Compound & Symmetry & Method & Remark & Enthalpy of formation [eV per atom] \\
\hline
monoclinic NbK3Br2Cl6 & C2/m & r2SCAN+rVV10 & - & -1.79 \\
Pb4Cd2Se5Te & P-3m1 & LDA & - & -0.46 \\
monoclinic KAsSe2 & Cc & r2SCAN0 & - & -0.75 \\
rhombohedral NiPt2CoSi2 & R3m & LDA & - & -0.55 \\
Sc3Zr6C8 & P1 & LDA & - & -0.78 \\
orthorhombic YPS & Pnma & r2SCAN & - & -1.80 \\
Cs2ZnGe3S8 & P21/c & optB88-vdW & it relaxed far from the starting structure & -0.80 \\
monoclinic RuTl3Cl7 & Cm & r2SCAN+rVV10 & - & -1.01 \\
tetragonal Mn2Cu2Eu3Ba2O12 & I4/mmm & r2SCAN+U & - & -2.49 \\
ZrIr2 & Fd-3m & r2SCAN & - & -0.74 \\
rhombohedral SnMnBr6 & R-3 & r2SCAN & - & -1.00 \\
tetragonal ZnRhGe & I4/mmm & r2SCAN & - & -0.34 \\